Simulation summary

Calculations on PtGeTe in P2<sub>1</sub>3 with AMSET without the carriers' screening of phonons (r2SCAN's bands fitted to HSE06's, with spin-orbit coupling) yield an AMSET-predicted Seebeck coefficient α at 600 K for 10¹⁹ cm⁻³ electron doping of -442 μV/K, a Fröhlich scattering rate for electrons in the pristine material at 600 K of 22.8 per ps, a relative contribution of polar optical phonons to electron scattering in the pure crystal at 600 K of 85 % and a σ (AMSET, n<sub>e</sub> = 10¹⁹ cm⁻³, T = 600 K) of 114 S/cm.